{"compound": "tetragonal KEuCu2Te4", "space_group": "P4mm, #99", "method": "r²SCAN+rVV10", "states at the Fermi level per eV per atom of its element (Eu 5d)": 0.068, "states at the Fermi level per eV per atom of its element (Eu 4f)": 2.23, "states at the Fermi level per eV per atom of its element (Cu 3d)": 0.13, "states at the Fermi level per eV per atom of its element (Te 5s)": 0.014, "states at the Fermi level per eV per atom of its element (Te 5p)": 0.30}
{"compound": "orthorhombic CaGa2O4", "space_group": "Pna21, #33", "method": "DFT-r2SCAN", "rms displacement at 298 K (O, a) [Å]": 0.091, "rms displacement at 298 K (O, b) [Å]": 0.108, "rms displacement at 298 K (O, c) [Å]": 0.094}
{"compound": "monoclinic C14H24Ge2", "space_group": "C2/m, #12", "method": "HSE06+D3", "calculated smallest direct gap [eV]": 5.821, "hole mass (harmonic mean over directions) [m_e]": 2.792}
{"compound": "1T-ZrSe2", "space_group": "P-3m1", "method": "r²SCAN+rVV10", "electron density of states mass [m_e]": 1.7, "effective density of conduction states at 300 K [per cm³]": 5.4e+19, "distance to the next conduction band [eV]": 2.10, "hole mass [m_e]": 0.54, "hole density of states mass [m_e]": 1.9, "effective density of valence states at 300 K [per cm³]": 6.3e+19}
{"compound": "cubic Cd4TeSe3", "space_group": "P-43m, #215", "system": "at 300 K", "method": "r²SCAN+rVV10", "frequency below which heat is carried (50%) [cm-1]": 24, "frequency below which heat is carried (90%) [cm-1]": 70}
{"compound": "tetragonal C12H10Br2Te", "space_group": "I41, #80", "method": "r²SCAN+rVV10", "field gradient Vzz (Te) [×10²¹ V/m²]": 52.3, "field gradient's asymmetry (Te)": 0.97, "field gradient Vzz (Br) [×10²¹ V/m²]": 42.4, "field gradient's asymmetry (Br)": 0.02, "quadrupole coupling size (Br) [MHz]": 316, "highest NQR line (Br) [MHz]": 158}
{"compound": "tetragonal HfNb2Al4", "space_group": "I4/mmm, #139", "method": "DFT-r2SCAN", "shear modulus [GPa]": 92.6, "Young's modulus [GPa]": 227, "Poisson ratio": 0.23, "density [g/cm³]": 6.45, "hydrostatic bulk modulus [GPa]": 139, "universal anisotropy index": 0.22}
{"compound": "Si", "system": "Pt–Al defect pair (Pt_Si–Al_Si)", "method": "DFT-HSE06", "binding energy (positive if they attract) (Al_Si(-1) + Pt_Si(+2) → Al_Si–Pt_Si(+1)) [eV]": 1.23, "binding energy (positive if they attract) (Al_Si(-1) + Pt_Si(+1) → Al_Si–Pt_Si(0)) [eV]": 0.94, "binding energy (positive if they attract) (Al_Si(-1) + Pt_Si(0) → Al_Si–Pt_Si(-1)) [eV]": 0.67}
{"compound": "Li4Ba3Sb4", "space_group": "Immm", "method": "r²SCAN+rVV10", "bulk modulus [GPa]": 35}
{"compound": "CsRbMgPb", "space_group": "P21/m", "method": "r²SCAN + SOC", "valence spin splitting [meV]": 0.00, "valence spin splitting coefficient α [eV Å]": 0.00, "conduction spin splitting [meV]": 0.00, "conduction spin splitting coefficient α [eV Å]": 0.00}
{"compound": "tetragonal Pd7AuGa2", "space_group": "I4/mmm, #139", "method": "DFT-r2SCAN", "resistivity times mean free path along worst axis [×10⁻¹⁶ Ω m²]": 18.1}
{"compound": "monoclinic MgMoF5", "space_group": "P21/c, #14", "method": "r²SCAN+U", "energy above hull [meV/atom]": 75, "density [g/cm³]": 3.84}
{"compound": "monoclinic Ba2Cu(OH)6", "space_group": "P21/c, #14", "method": "r²SCAN+U", "energy above hull [meV/atom]": 0.0, "density [g/cm³]": 4.50}
{"compound": "TaS2", "system": "isolated sheet, +2.4% uniaxial strain in its plane, at right angles to a shortest lattice vector", "method": "DFT (LDA)", "density of states within about 0.2 eV of the Fermi level [states/eV per atom]": 0.816}
{"compound": "rhombohedral BiAs3Te6", "space_group": "R3m, #160", "method": "HSE06+D3", "calculated least direct gap [eV]": 0.41, "density [g/cm³]": 7.25, "energy above competing phases [meV/atom]": 24}
{"compound": "cubic Y2O3", "space_group": "Ia-3, #206", "system": "H–Si defect pair (H_i–Si_Y)", "method": "DFT-r2SCAN", "remark": "Si_Y–H_i(-2) has rearranged away from the named sites", "metastable transition level above valence band (-1/-2) [eV]": 3.87}
{"compound": "ScNiP", "space_group": "Pnma", "method": "DFT-r2SCAN", "net magnetic moment [μB per atom]": 0.0}
{"compound": "monoclinic Ca2YHfSb4", "space_group": "P2/m, #10", "method": "r²SCAN+rVV10", "elastic constant (C46) [GPa]": 19.7}
{"compound": "cubic GaAl3Sb4", "space_group": "P-43m, #215", "method": "r²SCAN+rVV10", "mean linear thermal expansion (100 K) [ppm/K]": 1.6, "mean linear thermal expansion (200 K) [ppm/K]": 4.1, "mean linear thermal expansion (300 K) [ppm/K]": 5.0, "mean linear thermal expansion (400 K) [ppm/K]": 5.3, "mean linear thermal expansion (500 K) [ppm/K]": 5.5, "mean linear thermal expansion (700 K) [ppm/K]": 5.6}
{"compound": "Pd3Sn2Sb", "space_group": "Cmcm", "method": "DFT-r2SCAN", "volume [Å³ per atom]": 20}
{"compound": "monoclinic ScHf2Ti3N6", "space_group": "C2/m, #12", "method": "DFT-r2SCAN", "wavelength (dip in reflectance) [nm]": 390, "reflectance (dip in reflectance) [%]": 14}
{"compound": "monoclinic C16H18N2S2", "space_group": "P21/c, #14", "method": "r²SCAN+rVV10", "energy above hull [meV/atom]": 186, "cohesive energy [eV/atom]": 4.78, "density [g/cm³]": 1.35}
{"compound": "orthorhombic BaIn3Ga", "space_group": "Cmcm, #63", "method": "DFT-r2SCAN", "permittivity at 633 nm (ε1)": 0.20, "permittivity at 633 nm (ε2)": 26}
{"compound": "Ca2SF2", "system": "(11-20)-oriented film, about 10 Å thick (on the ordered crystal's own axes), with Pb for the outermost Ca", "method": "DFT-r2SCAN", "ionization potential [eV]": 5.2}